{"compound": "cubic LiZrIrSn", "space_group": "F-43m", "method": "DFT-r2SCAN", "elastic constant (C11) [GPa]": 220, "elastic constant (C12) [GPa]": 115, "elastic constant (C44) [GPa]": 103}
{"compound": "monoclinic Ag4MnGe2S7", "space_group": "Cc", "method": "DFT-r2SCAN", "elastic constant (C11) [GPa]": 83.5, "elastic constant (C12) [GPa]": 44.0, "elastic constant (C13) [GPa]": 50.4, "elastic constant (C22) [GPa]": 66.7, "elastic constant (C23) [GPa]": 43.4, "elastic constant (C33) [GPa]": 80.3}
{"compound": "orthorhombic Tm(SeO3)Cl", "space_group": "Pnma", "method": "DFT-r2SCAN", "elastic constant (C44) [GPa]": 23.9, "elastic constant (C55) [GPa]": 42.7, "elastic constant (C66) [GPa]": 7.4}
{"compound": "triclinic ZnC8O4F4·4H2O", "space_group": "P-1", "method": "r²SCAN+rVV10", "elastic constant (C45) [GPa]": 3.1, "elastic constant (C46) [GPa]": -2.2, "elastic constant (C56) [GPa]": -6.8}
{"compound": "monoclinic ZnGeAsP", "space_group": "Cc", "method": "DFT-r2SCAN", "elastic constant (C11) [GPa]": 150, "elastic constant (C12) [GPa]": 25.6, "elastic constant (C13) [GPa]": 54.7, "elastic constant (C22) [GPa]": 150, "elastic constant (C23) [GPa]": 54.7, "elastic constant (C33) [GPa]": 122}
{"compound": "BaCa6", "space_group": "C2/m", "method": "DFT-r2SCAN", "elastic constant (C44) [GPa]": 3.5, "elastic constant (C55) [GPa]": 13.2, "elastic constant (C66) [GPa]": 14.1, "elastic constant (C15) [GPa]": 3.6, "elastic constant (C25) [GPa]": -2.0, "elastic constant (C35) [GPa]": -3.6}
{"compound": "monoclinic Hf2TiNi2Rh2As4", "space_group": "Pm", "method": "DFT-r2SCAN", "elastic constant (C46) [GPa]": 2.6}
{"compound": "tetragonal SrRuRhAs2", "space_group": "I-4m2", "method": "DFT-r2SCAN", "elastic constant (C11) [GPa]": 190, "elastic constant (C12) [GPa]": 76.2, "elastic constant (C13) [GPa]": 53.9, "elastic constant (C33) [GPa]": 96.2, "elastic constant (C44) [GPa]": 19.4, "elastic constant (C66) [GPa]": 90.9}
{"compound": "tetragonal ordered Cd0.5Zn0.5Se", "space_group": "P-4m2", "method": "r²SCAN+rVV10 and r²SCAN", "elastic constant (C11) [GPa]": 93.5, "elastic constant (C12) [GPa]": 33.6, "elastic constant (C13) [GPa]": 52.8, "elastic constant (C33) [GPa]": 80.0, "elastic constant (C44) [GPa]": 27.9, "elastic constant (C66) [GPa]": 11.7}
{"compound": "Nb5Si", "space_group": "Cmmm", "method": "DFT-r2SCAN", "elastic constant (C44) [GPa]": 72.4, "elastic constant (C55) [GPa]": 93.2, "elastic constant (C66) [GPa]": 11.0}
{"compound": "Zn3BeS4", "space_group": "P-43m", "method": "DFT-r2SCAN", "elastic constant (C11) [GPa]": 119, "elastic constant (C12) [GPa]": 65.2, "elastic constant (C44) [GPa]": 56.2}
{"compound": "monoclinic Cu2SiS3", "method": "DFT-r2SCAN", "elastic constant (C44) [GPa]": 35.1, "elastic constant (C55) [GPa]": 32.8, "elastic constant (C66) [GPa]": 42.9, "elastic constant (C15) [GPa]": -12.6, "elastic constant (C25) [GPa]": 14.4, "elastic constant (C35) [GPa]": 1.1}
{"compound": "orthorhombic MoP2", "space_group": "Cmc21", "method": "DFT-r2SCAN", "elastic constant (C11) [GPa]": 319, "elastic constant (C12) [GPa]": 91.4, "elastic constant (C13) [GPa]": 104, "elastic constant (C22) [GPa]": 406, "elastic constant (C23) [GPa]": 106, "elastic constant (C33) [GPa]": 315}
{"compound": "tetragonal TiVN2", "space_group": "P4/mmm", "method": "DFT-r2SCAN", "elastic constant (C11) [GPa]": 520, "elastic constant (C12) [GPa]": 189, "elastic constant (C13) [GPa]": 126, "elastic constant (C33) [GPa]": 623, "elastic constant (C44) [GPa]": 175, "elastic constant (C66) [GPa]": 242}
{"compound": "rhombohedral Cr2GaC", "space_group": "R-3m", "method": "DFT-r2SCAN", "elastic constant (C11) [GPa]": 259, "elastic constant (C12) [GPa]": 93.7, "elastic constant (C13) [GPa]": 73.1, "elastic constant (C33) [GPa]": 290, "elastic constant (C44) [GPa]": 82.9, "elastic constant (C14) [GPa]": 13.2}
{"compound": "cubic CsNiPO4·6H2O", "space_group": "F-43m", "method": "r²SCAN+U", "remark": "elastically unstable", "elastic constant (C11) [GPa]": 55.3, "elastic constant (C12) [GPa]": 49.1, "elastic constant (C44) [GPa]": -14.2}
{"compound": "tetragonal NbGa2Al", "space_group": "I-4m2", "method": "DFT-r2SCAN", "elastic constant (C11) [GPa]": 269, "elastic constant (C12) [GPa]": 109, "elastic constant (C13) [GPa]": 51.2, "elastic constant (C33) [GPa]": 288, "elastic constant (C44) [GPa]": 99.0, "elastic constant (C66) [GPa]": 140}
{"compound": "monoclinic Zr5TiN6", "space_group": "C2/m", "method": "DFT-r2SCAN", "elastic constant (C44) [GPa]": 185, "elastic constant (C55) [GPa]": 181, "elastic constant (C66) [GPa]": 153, "elastic constant (C15) [GPa]": -40.4, "elastic constant (C25) [GPa]": 36.8, "elastic constant (C35) [GPa]": -0.2}
{"compound": "NaAuSe2", "space_group": "P21/c", "method": "DFT-r2SCAN", "elastic constant (C46) [GPa]": 3.2}
{"compound": "triclinic Ba2SeS6", "space_group": "P-1", "method": "r²SCAN+rVV10", "elastic constant (C44) [GPa]": 12.9, "elastic constant (C55) [GPa]": 12.7, "elastic constant (C66) [GPa]": 10.8, "elastic constant (C14) [GPa]": 0.1, "elastic constant (C15) [GPa]": 2.2, "elastic constant (C16) [GPa]": 1.9}
{"compound": "monoclinic LaCu3P2", "space_group": "C2/m", "method": "DFT-r2SCAN", "elastic constant (C44) [GPa]": 40.6, "elastic constant (C55) [GPa]": 44.0, "elastic constant (C66) [GPa]": 35.0, "elastic constant (C15) [GPa]": 7.0, "elastic constant (C25) [GPa]": 27.5, "elastic constant (C35) [GPa]": 7.0}
{"compound": "monoclinic SrMg3In2", "space_group": "C2/m", "method": "DFT-r2SCAN", "elastic constant (C46) [GPa]": 0.3}
{"compound": "monoclinic Rb3Sr2NpSe6", "space_group": "C2/m", "method": "r²SCAN+rVV10", "elastic constant (C44) [GPa]": 20.5, "elastic constant (C55) [GPa]": 21.0, "elastic constant (C66) [GPa]": 19.6, "elastic constant (C15) [GPa]": -7.1, "elastic constant (C25) [GPa]": 8.1, "elastic constant (C35) [GPa]": 0.8}
{"compound": "monoclinic NH4Zn(HPO4)(H2PO4)", "space_group": "P21/c", "method": "r²SCAN+rVV10", "elastic constant (C11) [GPa]": 70.3, "elastic constant (C12) [GPa]": 30.8, "elastic constant (C13) [GPa]": 13.7, "elastic constant (C22) [GPa]": 56.0, "elastic constant (C23) [GPa]": 22.6, "elastic constant (C33) [GPa]": 43.0}
{"compound": "triclinic Sr4PbPt4O11", "space_group": "P-1", "method": "DFT-r2SCAN", "elastic constant (C44) [GPa]": 44.1, "elastic constant (C55) [GPa]": 41.3, "elastic constant (C66) [GPa]": 39.8, "elastic constant (C14) [GPa]": -1.4, "elastic constant (C15) [GPa]": -4.2, "elastic constant (C16) [GPa]": -2.4}
{"compound": "rhombohedral ScAlCr2S6", "space_group": "R3", "method": "DFT-r2SCAN", "elastic constant (C15) [GPa]": -5.7}
{"compound": "LaScAgZn", "space_group": "F-43m", "method": "DFT-r2SCAN", "elastic constant (C11) [GPa]": 87.2, "elastic constant (C12) [GPa]": 53.1, "elastic constant (C44) [GPa]": 21.7}
{"compound": "monoclinic BaMn(PO4)ClF", "space_group": "P21/c", "method": "r²SCAN+U", "elastic constant (C11) [GPa]": 105, "elastic constant (C12) [GPa]": 42.8, "elastic constant (C13) [GPa]": 49.4, "elastic constant (C22) [GPa]": 155, "elastic constant (C23) [GPa]": 83.6, "elastic constant (C33) [GPa]": 172}
{"compound": "triclinic C8H7N5O2", "space_group": "P-1", "method": "r²SCAN+rVV10", "elastic constant (C11) [GPa]": 17.6, "elastic constant (C12) [GPa]": 6.5, "elastic constant (C13) [GPa]": 5.1, "elastic constant (C22) [GPa]": 21.0, "elastic constant (C23) [GPa]": 16.7, "elastic constant (C33) [GPa]": 24.1}
{"compound": "CsCuS6", "space_group": "P-1", "method": "r²SCAN+rVV10", "elastic constant (C11) [GPa]": 27.8, "elastic constant (C12) [GPa]": 10.9, "elastic constant (C13) [GPa]": 14.0, "elastic constant (C22) [GPa]": 34.8, "elastic constant (C23) [GPa]": 13.9, "elastic constant (C33) [GPa]": 38.7}
{"compound": "Cd4Te3Se", "space_group": "R3m", "method": "r²SCAN+rVV10 and r²SCAN", "elastic constant (C11) [GPa]": 67.3, "elastic constant (C12) [GPa]": 35.4, "elastic constant (C13) [GPa]": 31.8, "elastic constant (C33) [GPa]": 71.5, "elastic constant (C44) [GPa]": 11.7, "elastic constant (C14) [GPa]": 5.6}
{"compound": "orthorhombic BaMn2PN", "space_group": "Cmcm", "method": "DFT-r2SCAN", "remark": "elastically unstable", "elastic constant (C44) [GPa]": -1.0, "elastic constant (C55) [GPa]": 64.2, "elastic constant (C66) [GPa]": -16.0}